First-principles data

Formula, Space group, System, Theory, Remark, Result
CuNi3O4, Cmmm, -, HSE06, -, theoretical energy gap 2.47 eV
LiBa3PtO6, R-3c, -, r2SCAN, -, Vzz at the Li nucleus -0.10 ×10²¹ V/m²; lithium electric field gradient (EFG) asymmetry parameter 0.00; magnitude of the Li quadrupole coupling constant 0.096 MHz; highest zero-field quadrupole resonance frequency of the Li nuclei 0.048 MHz; Vzz at the Ba nucleus 11.0 ×10²¹ V/m²; barium electric field gradient (EFG) asymmetry parameter 0.69
Na6MnSe4, P63mc, -, HSE06, -, theoretical energy gap 2.62 eV
LaInO3, Imma, -, HSE06, -, theoretical minimum direct band gap 4.293 eV
Ni5ZnTe, P4/mmm, -, r2SCAN, -, unscreened free-carrier plasma energy ħω_p 2.28 eV; unscreened plasma energy (minimum over polarisation directions) 2.07 eV; lowest plasmon energy 17.44 eV; plasmonic quality factor −ε1/ε2 at 633 nm 0.69; total solar absorptance of an opaque surface 32 %; fraction of daylight transmitted by a 10-nm-thick film 26 %
NaAl2BiO6, R3, with the lattice vectors of NaTi2BiO6, HISS, -, theoretical energy gap 2.47 eV
Cu5InTe, P4/mmm, -, vdW-DF-C09, -, ΔHf 0.17 eV per atom
ZnInAlSe4, I-4, p-type transport, HSE06 + SOC, -, S at carrier concentration 1e+18 cm⁻³ and T = 900 K 734 uV/K; S at carrier concentration 1e+19 cm⁻³ and T = 900 K 536 uV/K; S at carrier concentration 1e+20 cm⁻³ and T = 900 K 343 uV/K; S at carrier concentration 1e+21 cm⁻³ and T = 900 K 171 uV/K
Sc4GeN2S, P-6m2, -, r2SCAN, -, n(N 2p) per atom summed over filled states 4.2; centre of gravity of the occupied N 2p states with respect to the Fermi energy -4.28 eV; n(S 3p) per atom summed over filled states 4.8; centre of gravity of the occupied S 3p states with respect to the Fermi energy -4.84 eV
Mg2Co3CrS8, R-3m, -, r2SCAN, -, centroid of the Mg-projected phonon DOS 274 1/cm; centroid of the Co-projected phonon DOS 247 1/cm; centroid of the Cr-projected phonon DOS 242 1/cm; centroid of the S-projected phonon DOS 283 1/cm
HfZrZnIn, P4mm, on the lattice of HfTiZnIn, PBEsol, without LO-TO splitting, ω_max(Γ) 229 1/cm
MgHgSe2, P3m1, electrons, HSE06 + SOC, -, max. power factor/τ (T = 300 K) 1.3 ×10¹⁰ W/(m K² s); max. power factor/τ (T = 600 K) 3.5 ×10¹⁰ W/(m K² s); max. power factor/τ (T = 900 K) 6.4 ×10¹⁰ W/(m K² s)
Mn4Ge2CN, P-3m1, -, r2SCAN, -, n(C 2p) per atom summed over filled states 3.5; centre of gravity of the occupied C 2p states with respect to the Fermi energy -4.53 eV; n(N 2p) per atom summed over filled states 4.4; centre of gravity of the occupied N 2p states with respect to the Fermi energy -5.39 eV
SrIn6Sn2, P4/mmm, -, r2SCAN, -, imaginary part of the dielectric constant due to interband transitions at 3 eV 10; imaginary part of the dielectric constant due to interband transitions at 5 eV 2.2
Sr2Ag, Pnnm, at 1 GPa, AM05, -, lowest zone-center optical phonon frequency (negative if imaginary) 28.39 1/cm
Na4Pd2O, Pmma, -, r2SCAN, -, "r2SCAN resistivity of a square wire of width 8 nm at 300 K, including any spin-orbit correction 18.5 micro-ohm cm; Drude relaxation time at 300 K 25.9 fs; phonon-limited resistivity at 77 K from the Ziman formula (r2SCAN, including any spin-orbit correction) 2.47 micro-ohm cm; r2SCAN plasma frequency 3.69 eV; (1/ρ)(dρ/dT) of the phonon-limited resistivity at 300 K in r2SCAN with any SOC correction 0.357 % per K; r2SCAN electrical resistivity anisotropy ratio (max/min, including any SOC correction) 30.42"
gamma2-Mn5Al8, -, T = 300 K, r2SCAN, -, median free path ℓ of the phonons that carry heat 36 nm; median speed of heat-carrying phonons 3.7 km/s; median relaxation time of heat-carrying phonons 8.5 ps
CaRhIr2B2, Cmmm, -, r2SCAN, -, compression modulus 231 GPa
La2HfO5, C2/c, -, r2SCAN, -, centroid of the La-projected phonon DOS 137 1/cm; centroid of the Hf-projected phonon DOS 156 1/cm; centroid of the O-projected phonon DOS 381 1/cm
Sc2Mn2CSi2, I4/mmm, "neutral Sc interstitial, 35-atom cell", r2SCAN, -, largest atomic shift in the host crystal 0.313 Å
CrMoSe2S2, P-6m2, -, r2SCAN+rVV10, -, largest sphere-integrated spin magnetic moment 2.07 Bohr magnetons
Ti4CN3, Pm-3m, dilute Cu solute, r2SCAN, it replaces Ti, solution energy at the solubility limit 2.48 eV; volume change ΔV 0.7 Å³ per solute atom
ZrBe2, P6/mmm, compare: mixture, LDA, -, V0 (LDA) 12.99 A^3/atom; E_form calculated within the LDA -0.131 eV per atom
Mg2Rh5B2Sb, P4/mbm, -, r2SCAN, -, Drude plasma frequency 2.15 eV; root mean square (RMS) electron velocity on the Fermi surface 2.60 ×10⁵ m/s; ρ·λ 31.8 ×10⁻¹⁶ Ω m²; lowest Drude plasma frequency 2.08 eV; maximum plasma frequency 2.18 eV; best-axis ρλ 30.7 ×10⁻¹⁶ Ω m²